r²SCAN predicts that FeAlN₂ (#156) has a D_calc of 4.24 g/cm^3, an energy relative to the most stable decomposition products of 65 meV per atom and an E_coh of 5.28 eV atom⁻¹. r²SCAN gives BaRhCu (P-6m2) a ⟨V_Bader⟩(Ba) of 26.5 Å3, a ⟨V_Bader⟩(Rh) of 26.2 Å3 and a ⟨V_Bader⟩(Cu) of 19.1 Å3. GGA-PBEsol gives FePd₃ (#123) an average volume per atom of 14.0 Å^3/atom. r²SCAN + SOC predicts that MnFeRh₄Ga₂ (#123) has a κ (magnetic hardness) of 0.34 and a spin magnetisation of 0.98 T. r²SCAN, averaged at 300 K, over all directions predicts that Mg5CdO6 (C2/m) has an average hole effective mass of 1.30 m_0. HSE gives KMg₂Cl₅ (#63) a calculated band gap Eg of 6.06 eV. r²SCAN with HSE06's shift predicts that amorphous Al₀.₆₇Ba₀.₂₃Si₀.₁O₁.₄₃ (remark: a learned potential made the glass) has a calculated optical band gap (Tauc) of 5.646 eV and a refractive index (633 nm) of 1.659. HSE predicts that LaIr₂SnP (#129) has a calculated band gap Eg of 0.00 eV.